Calculations on the (100) surface of CsI [Fm-3m] with the study of adsorption in HSE06 (starting from r2SCAN+rVV10's structures) yield a ΔE_ads(CO) at the HSE06 level of -0.06 eV.

With the study of adsorption in HSE06 (starting from r2SCAN+rVV10's structures), we obtain for the (11-20) surface of ordered Hg0.8Cd0.2Te0.2Se0.8 [R3m, no. 160] (slab: large) a ΔE_ads(CO) at the HSE06 level of -0.15 eV.